Within r²SCAN+rVV10, La3BiO4Br4 (No. 25) is found to have a shear modulus μ of 32.0 GPa, a tensile modulus of 79.7 GPa, a Poisson ratio (ν) of 0.24, a volumetric mass density of 6.60 g/cm³, an incompressibility K of 40.6 GPa and a universal anisotropy index A^U of 2.3.

Within r2SCAN, ZrPt6Al (No. 123) is found to have a shear modulus μ of 92.4 GPa, a tensile modulus of 246 GPa, a Poisson ratio (ν) of 0.33, a volumetric mass density of 17.3 g/cm³, an incompressibility K of 242 GPa and a universal anisotropy index A^U of 0.44.

Within r2SCAN, PtGeTe (P213) is found to have a shear modulus μ of 74 GPa and a tensile modulus of 185 GPa.

TiCoRhAl (No. 216) was studied in r2SCAN, where its shear modulus μ equals 102 GPa, its tensile modulus equals 259 GPa, its Poisson ratio (ν) equals 0.27, its volumetric mass density equals 7.38 g/cm³, its incompressibility K equals 191 GPa and its universal anisotropy index A^U equals 0.27.

Within r2SCAN, Ag2Au8Sn (No. 12) is found to have a shear modulus μ of 21.0 GPa, a tensile modulus of 59.7 GPa, a Poisson ratio (ν) of 0.42, a volumetric mass density of 16 g/cm³, an incompressibility K of 129 GPa and a universal anisotropy index A^U of 0.77.

CuTi2O5 (No. 15) was studied in r²SCAN+U, where its shear modulus μ equals 68 GPa and its tensile modulus equals 180 GPa.

AsF5 (I4/m) was studied in r²SCAN+rVV10, where its shear modulus μ equals 21.6 GPa, its tensile modulus equals 51.6 GPa, its Poisson ratio (ν) equals 0.19, its volumetric mass density equals 3.87 g/cm³, its incompressibility K equals 17.1 GPa and its universal anisotropy index A^U equals 6.0.

UFe3B2 (P6/mmm) was studied in r2SCAN, where its shear modulus μ equals 93.2 GPa, its tensile modulus equals 241 GPa, its Poisson ratio (ν) equals 0.29, its volumetric mass density equals 10.9 g/cm³, its incompressibility K equals 192 GPa and its universal anisotropy index A^U equals 0.23.